Simulation summary

## Ta in Im-3m
GGA-PBEsol results
unit cell volume (2 atoms): 35.29 Å³

## CuInBi in P63mc
MS-B86bl results
cell volume: 142.0 Å³
number of atoms in the cell: 6

## Pb2Hg3S5 in I-4m2, No. 119
DFT-LDA results
volume of the conventional unit cell (20 atoms): 555.4 Å³
volume per atom: 27.77 Å³

## W4Mo in C2/m, No. 12
GGA-PBEsol results
volume of the conventional unit cell: 156.1 Å³
number of atoms in the cell: 10
volume per atom: 15.61 Å³

## Ti6NbAl5 in Cmmm, No. 65
r2SCAN meta-GGA results
cell volume V (Z = 2): 391.0 Å³
volume per atom: 16.29 Å³

## RuAl2 in Cmcm, No. 63
HISS results
unit-cell volume (12 atoms): 161.8 Å³

## Li2HoBiS4 in P2/m, No. 10
r2SCAN meta-GGA results
cell volume (Z = 1): 167.0 Å³

## YZnAs in P-6m2, No. 187
optB88-vdW results
volume of the unit cell (3 atoms): 61.58 Å³

## Li2TlAsS4 in I-42m
PET-OMat-S (machine-learned potential) results
cell volume V: 373.3 Å³
number of formula units Z: 2
volume per atom: 23.33 Å³

## LiCuBi2O6 in R32
WC results
volume of the conventional unit cell (hexagonal axes): 384.9 Å³
number of atoms in the cell: 30
volume per atom: 12.83 Å³

## RbNbS2 in R3m, No. 160
r2SCAN meta-GGA results
unit cell volume (hexagonal axes, Z = 3): 254.3 Å³
volume per atom: 21.19 Å³

## LiNi3O4 in Pm-3m, No. 221
r2SCAN meta-GGA results
unit cell volume: 67.76 Å³
number of formula units Z: 1
volume per atom: 8.470 Å³

## LuFe4B in P6/mmm, No. 191
r2SCAN meta-GGA results
conventional cell volume: 152.8 Å³
number of formula units Z: 2

## Ge10Sn3SiC2 in Cm
SevenNet-l3i5 (machine-learned potential) results
unit cell volume: 718.2 Å³
number of atoms in the cell: 32

## Au2Ag3 in Immm, No. 71
r2SCAN meta-GGA results
unit cell volume: 173.5 Å³
number of atoms in the cell: 10

## LiKBr2 in P4/mmm, No. 123
PET-OMAD-S (machine-learned potential) results
volume of the unit cell: 307.2 Å³
number of atoms in the cell: 12
volume per atom: 25.60 Å³

## Rh2AuIn in Fm-3m
r2SCAN meta-GGA results
volume of the unit cell (Z = 4): 257.6 Å³
volume per atom: 16.10 Å³

## Au2Pb3 in P63/mmc, No. 194
HISS results
unit cell volume (10 atoms): 267.7 Å³
volume per atom: 26.77 Å³

## C14H18Br2At2N2 in P-1, No. 2
PET-MAD-S 1.6 (machine-learned potential) results
cell volume (Z = 1): 529.8 Å³

## VSnO4 in Cmmm, No. 65
PET-OMat-S (machine-learned potential) results
cell volume (12 atoms): 137.4 Å³
volume per atom: 11.45 Å³

## 5H-CaAlSi in P-6m2, No. 187
r2SCAN meta-GGA results
unit cell volume: 333.2 Å³
number of atoms in the cell: 15
volume per atom: 22.21 Å³

## orthorhombic NaBF4
HSE06 hybrid DFT results
unit cell volume: 296.2 Å³
number of formula units Z: 4

## Sc2In2N3 in P-3m1, No. 164
r2SCAN meta-GGA results
unit-cell volume (77 atoms): 1063 Å³

## K4Pb4As2SbP in Cm, No. 8
PET-OMat-S (machine-learned potential) results
cell volume V (24 atoms): 850.7 Å³

## ScInGa2N4 in Cm, No. 8
r2SCAN meta-GGA results
cell volume: 174.3 Å³
number of formula units Z: 2

## InBiS2 in P-6m2
GGA-PBEsol results
unit-cell volume: 110.7 Å³
number of atoms in the cell: 4
volume per atom: 27.68 Å³

## NbIBr3 in P-1, No. 2
r2SCAN+rVV10 results
unit cell volume: 307.4 Å³
number of atoms in the cell: 10

## Zr3CdAl in Cmcm, No. 63
r2SCAN meta-GGA results
unit cell volume: 438.8 Å³
number of atoms in the cell: 20
volume per atom: 21.94 Å³

## HgCd2I6 in F222, No. 22
GGA-PBE results
volume of the unit cell (Z = 8): 5941 Å³

## Ta2N in R-3m, No. 166
GGA-PBEsol results
volume of the unit cell (hexagonal axes, 9 atoms): 118.5 Å³
volume per atom: 13.17 Å³

## Ge6SSe4Te in Cm, No. 8
PET-OMAD-S (machine-learned potential) results
unit cell volume: 538.1 Å³
number of atoms in the cell: 24
volume per atom: 22.42 Å³

## Nb10SeO3 in Amm2
r2SCAN+D3(BJ) results
conventional cell volume (28 atoms): 449.4 Å³